First-principles data

Within PBEsol, rhombohedral La2InGaO6 (space group R-3, rhombohedral) is found to have a volume of the unit cell (hexagonal axes) of 383.8 Å³, a number of formula units Z of 3 and a volume per atom of 12.79 Å³.
Within PBEsol, monoclinic AlInPSb (space group Pm, monoclinic) is found to have a volume of the unit cell of 214.9 Å³ and a number of formula units Z of 2.
Within PET-OMAD-S (machine-learned potential), YScB2N4 (space group P4/mmm) is found to have a volume of the unit cell of 86.14 Å³ and a number of atoms in the cell of 8.
trigonal LiSrNiF6 (space group P-31c, trigonal) was studied in PBE+U, where its volume of the unit cell (18 atoms) equals 246.8 Å³.
tetragonal Hf4MoPd3 (space group P4/mmm, tetragonal) was studied in r2SCAN, where its volume of the unit cell (8 atoms) equals 145.0 Å³.
Within r2SCAN+rVV10, triclinic NaTl4O2I (space group P-1, triclinic) is found to have a volume of the unit cell (16 atoms) of 426.7 Å³.
rhombohedral NO2 (space group R3m, rhombohedral) was studied in r2SCAN+D4, where its volume of the unit cell (hexagonal axes, 18 atoms) equals 229.0 Å³ and its volume per atom equals 12.72 Å³.
orthorhombic Sc2In3N5 (space group Imm2, orthorhombic) was studied in PBEsol, where its volume of the unit cell equals 298.5 Å³, its number of formula units Z equals 2 and its volume per atom equals 14.92 Å³.
monoclinic PrNbO4 was studied in HSE06, where its volume of the unit cell (24 atoms) equals 327.4 Å³.
tetragonal Hf2ZrNbSe8 (space group P-4m2, tetragonal) was studied in PBEsol, where its volume of the unit cell (12 atoms) equals 269.3 Å³ and its volume per atom equals 22.45 Å³.
Within r2SCAN, Ruddlesden-Popper K3Mn2F7 is found to have a volume of the unit cell of 375.4 Å³ and a number of atoms in the cell of 24.
Sr2HfZrO6 (space group Pmna) was studied in SevenNet-l3i5 (machine-learned potential), where its volume of the unit cell (20 atoms) equals 283.0 Å³.
orthorhombic HfTi3Si4 (space group Pmm2, orthorhombic) was studied in PBEsol, where its volume of the unit cell equals 119.7 Å³ and its number of formula units Z equals 1.
full-Heusler VFe2Al was studied in PBEsol, where its volume of the unit cell equals 179.4 Å³ and its number of atoms in the cell equals 16.
Within r2SCAN, tetragonal Cs4Al3F13 (space group P4/mmm, tetragonal) is found to have a volume of the unit cell (Z = 1) of 319.0 Å³.
rhombohedral Mo2ZnC (space group R3m, rhombohedral) was studied in GAM, where its volume of the unit cell (hexagonal axes, 12 atoms) equals 157.6 Å³.
Within LDA, monoclinic Ga5AlAs6 (space group Pm, monoclinic) is found to have a volume of the unit cell (Z = 1) of 266.7 Å³.
hexagonal NaInO2 (space group P63/mmc, hexagonal) was studied in r2SCAN, where its volume of the unit cell equals 100.2 Å³, its number of atoms in the cell equals 8 and its volume per atom equals 12.53 Å³.
tetragonal MnFeIr6 (space group P4/mmm, tetragonal) was studied in r2SCAN, where its volume of the unit cell equals 111.0 Å³, its number of atoms in the cell equals 8 and its volume per atom equals 13.87 Å³.
Within WC, cubic perovskite RbMgF3 is found to have a volume of the unit cell (5 atoms) of 67.39 Å³.
rosiaite-type PbSb2O6 was studied in MACE-MPA-0 (machine-learned potential), where its volume of the unit cell equals 137.6 Å³ and its number of atoms in the cell equals 9.
Within HSE06, chalcopyrite CuGaS2 is found to have a volume of the unit cell of 303.0 Å³, a number of formula units Z of 4 and a volume per atom of 18.94 Å³.
Within AM05, TiZnAl (space group Immm) is found to have a volume of the unit cell of 180.4 Å³ and a number of formula units Z of 4.
Within SevenNet-0 (machine-learned potential), hexagonal Sc3NiAl5 (space group P-62m, hexagonal) is found to have a volume of the unit cell of 159.1 Å³ and a number of atoms in the cell of 9.
Within PET-OMat (a learned potential that was trained on PBE), at its own relaxed structure and not DFT's, Heusler Ru2HfSn (space group Fm-3m) is found to have a volume of the unit cell (Z = 4) of 267.2 Å³.
rhombohedral Rb2KAu3Sb2 (space group R-3m, rhombohedral) was studied in MACE-MPA-0 (machine-learned potential), where its volume of the unit cell (hexagonal axes) equals 822.6 Å³ and its number of atoms in the cell equals 24.
zircon-type YAsO4 was studied in PBEsol, where its volume of the unit cell (Z = 4) equals 316.2 Å³.
HgMg3STe3 (space group R3m) was studied in MACE-MPA-0 (machine-learned potential), where its volume of the unit cell (hexagonal axes) equals 777.0 Å³ and its number of atoms in the cell equals 24.
monoclinic In2Ga2As3P (space group C2, monoclinic) was studied in LDA, where its volume of the unit cell (16 atoms) equals 383.7 Å³.
tetragonal Pd6NiBi (space group P4/mmm, tetragonal) was studied in HSE03 (remark: doubtful), where its volume of the unit cell (8 atoms) equals 126.3 Å³.
Within PET-OMat-S (machine-learned potential), rhombohedral HgAs4Sb4S (space group R3m, rhombohedral) (remark: doubtful: it relaxed to a cell whose proportions differ from the given one's by over 8%) is found to have a volume of the unit cell (hexagonal axes, Z = 3) of 1079 Å³.
rhombohedral HfZr7C4P (space group R3m, rhombohedral) was studied in LDA, where its volume of the unit cell (hexagonal axes) equals 644.1 Å³ and its number of atoms in the cell equals 39.